First-principles data

Ba2Sn (Pnma), 600 K / r²SCAN / phonon frequency at 50% of cumulative κ_lat (grain size 100 nm) 28 cm-1 / phonon frequency at 90% of cumulative κ_lat (grain size 100 nm) 80 cm-1
NaFe(SeO4)2 (C2/m), 300 K / r2SCAN+U / phonon frequency at 50% of cumulative κ_lat (grain size 100 nm) 68 cm-1 / phonon frequency at 90% of cumulative κ_lat (grain size 100 nm) 253 cm-1
oldhamite (CaS), 300 K / r²SCAN / phonon frequency at 50% of cumulative κ_lat (grain size 100 nm) 146 cm-1 / phonon frequency at 90% of cumulative κ_lat (grain size 100 nm) 226 cm-1
BeCN2 (I-42d), 300 K / r²SCAN / phonon frequency at 50% of cumulative κ_lat (grain size 100 nm) 163 cm-1 / phonon frequency at 90% of cumulative κ_lat (grain size 100 nm) 328 cm-1
Nd2NiMnO6 double perovskite, 600 K / r2SCAN+U / phonon frequency at 50% of cumulative κ_lat (grain size 100 nm) 68 cm-1 / phonon frequency at 90% of cumulative κ_lat (grain size 100 nm) 248 cm-1
CuSc5S8 (F-43m), 300 K / r²SCAN / phonon frequency at 50% of cumulative κ_lat (grain size 100 nm) 59 cm-1 / phonon frequency at 90% of cumulative κ_lat (grain size 100 nm) 157 cm-1
La2Pd2O7 (Fd-3m), 600 K / r²SCAN / phonon frequency at 50% of cumulative κ_lat (grain size 100 nm) 81 cm-1 / phonon frequency at 90% of cumulative κ_lat (grain size 100 nm) 248 cm-1
Mg2Mn2Ta2O9 (P-3c1), at 600 K / r2SCAN+U / phonon frequency at 50% of cumulative κ_lat (grain size 100 nm) 66 cm-1 / phonon frequency at 90% of cumulative κ_lat (grain size 100 nm) 185 cm-1
BaMgSe2 (Pnma), 300 K / r2SCAN+rVV10 / phonon frequency at 50% of cumulative κ_lat (grain size 100 nm) 52 cm-1 / phonon frequency at 90% of cumulative κ_lat (grain size 100 nm) 128 cm-1
CaCoP2O7 (P-1), 600 K / r2SCAN+U / phonon frequency at 50% of cumulative κ_lat (grain size 100 nm) 106 cm-1 / phonon frequency at 90% of cumulative κ_lat (grain size 100 nm) 954 cm-1
Nd2O2(O2) (C2/m), 600 K / r²SCAN / phonon frequency at 50% of cumulative κ_lat (grain size 100 nm) 93 cm-1 / phonon frequency at 90% of cumulative κ_lat (grain size 100 nm) 199 cm-1
BaTiGe2O7 (C2), 600 K / r²SCAN / phonon frequency at 50% of cumulative κ_lat (grain size 100 nm) 83 cm-1 / phonon frequency at 90% of cumulative κ_lat (grain size 100 nm) 347 cm-1
Gd2SiO5 (C2/c), 300 K / r²SCAN / phonon frequency at 50% of cumulative κ_lat (grain size 100 nm) 55 cm-1 / phonon frequency at 90% of cumulative κ_lat (grain size 100 nm) 188 cm-1
perovskite PrCrO3, 600 K / r2SCAN+U / phonon frequency at 50% of cumulative κ_lat (grain size 100 nm) 73 cm-1 / phonon frequency at 90% of cumulative κ_lat (grain size 100 nm) 309 cm-1
FeIn2Se4 (I-42m), 600 K / r2SCAN+rVV10 / phonon frequency at 50% of cumulative κ_lat (grain size 100 nm) 39 cm-1 / phonon frequency at 90% of cumulative κ_lat (grain size 100 nm) 70 cm-1
I-Cu2WS4 (I-42m), 600 K / r2SCAN+rVV10 / phonon frequency at 50% of cumulative κ_lat (grain size 100 nm) 54 cm-1 / phonon frequency at 90% of cumulative κ_lat (grain size 100 nm) 110 cm-1
Cu2MnSnTe4 (I-42m), 300 K / r2SCAN+rVV10 / phonon frequency at 50% of cumulative κ_lat (grain size 100 nm) 40 cm-1 / phonon frequency at 90% of cumulative κ_lat (grain size 100 nm) 84 cm-1
SbO2F (C2/c), 300 K / r²SCAN / phonon frequency at 50% of cumulative κ_lat (grain size 100 nm) 98 cm-1 / phonon frequency at 90% of cumulative κ_lat (grain size 100 nm) 216 cm-1
Na3Ni(CO3)(PO4) (P21/m), at 300 K / r2SCAN+U / phonon frequency at 50% of cumulative κ_lat (grain size 100 nm) 68 cm-1 / phonon frequency at 90% of cumulative κ_lat (grain size 100 nm) 213 cm-1
BaMn(SO4)2 (R-3), at 300 K / r2SCAN+U / phonon frequency at 50% of cumulative κ_lat (grain size 100 nm) 62 cm-1 / phonon frequency at 90% of cumulative κ_lat (grain size 100 nm) 164 cm-1
Tb2Co(SO4)2(TeO3)2 (P-1), 300 K / r2SCAN+U / phonon frequency at 50% of cumulative κ_lat (grain size 100 nm) 48 cm-1
Ba3MgRh2O9 (P63/mmc), at 600 K / r²SCAN / phonon frequency at 50% of cumulative κ_lat (grain size 100 nm) 61 cm-1 / phonon frequency at 90% of cumulative κ_lat (grain size 100 nm) 227 cm-1
MgO (P6_3mc), 600 K / r²SCAN / phonon frequency at 50% of cumulative κ_lat (grain size 100 nm) 213 cm-1 / phonon frequency at 90% of cumulative κ_lat (grain size 100 nm) 403 cm-1
Zr2Pd2InSb (I-42d), at 300 K / r²SCAN / phonon frequency at 50% of cumulative κ_lat (grain size 100 nm) 81 cm-1 / phonon frequency at 90% of cumulative κ_lat (grain size 100 nm) 159 cm-1